Simulation summary

r²SCAN run on Ca2NiIn8(001) surface [P4/mmm, #123] (remark: on the CaIn side of (001), S nearest to Ca, H to In) finished: r2SCAN activation energy for dissociation of adsorbed H2S = 0.23 eV, transition-state energy ETS for dissociative adsorption of H2S (r²SCAN) = -0.242 eV